* Na2MgVF8 in I-4: PBE+U cell volume V (24 atoms) 301.7 Å³, volume per atom 12.57 Å³
* ZnSbAs in I212121: HSE cell volume V (Z = 4) 293.0 Å³
* KNaPb4Bi2Se4S4 in P2/m: r²SCAN cell volume V (16 atoms) 450.2 Å³, volume per atom 28.14 Å³
* Ge4Si3C in P3m1: GGA-PBEsol cell volume V (8 atoms) 151.4 Å³
* intermetallic Mg2Zr in P-3m1: r²SCAN cell volume V (Z = 1) 67.26 Å³
* 1T-TiSSe: r2SCAN+D3(BJ) cell volume V (3 atoms) 61.30 Å³
* strontium silver nitride Sr4Ag2N in I4/mmm: r2SCAN+SOC cell volume V 430.4 Å³, number of formula units Z 2
* intermetallic NbAu3Zn2 in P4/mmm: r²SCAN cell volume V (Z = 1) 97.62 Å³
* MnGaTe2I in P2/m: r²SCAN cell volume V (5 atoms) 158.2 Å³, volume per atom 31.64 Å³
* intermetallic Hf3MoRu2 in P4/mmm: r²SCAN cell volume V (6 atoms) 103.6 Å³
* yellow-phase caesium lead iodide: MACE-MPA-0 (machine-learned potential) cell volume V (20 atoms) 973.1 Å³
* D019 Co3Pt in P63/mmc: r²SCAN cell volume V 96.00 Å³, number of atoms in the cell 8
* thallium calcium fluoride Tl2CaF4 in I4/mmm: HSE cell volume V 279.5 Å³, number of atoms in the cell 14, volume per atom 19.96 Å³
* hafnium copper nitride Hf3CuN in Cmcm: r²SCAN cell volume V 315.2 Å³, number of formula units Z 4
* Mg2SiS4 in I-42m: LDA cell volume V 310.1 Å³, number of formula units Z 2
* Sc2V3Si4 in P21/c: r²SCAN cell volume V 266.9 Å³, number of atoms in the cell 18